{"formula": "tetragonal BaAc2ZnTe5", "sg": "I4/mcm", "case": "temperature: 900, bands: hse06, carriers: electrons, doping: 19", "xc": "r2SCAN's bands fitted to HSE06's (with spin-orbit coupling)", "input bandgap (HSE06+SOC) [eV]": 1.13}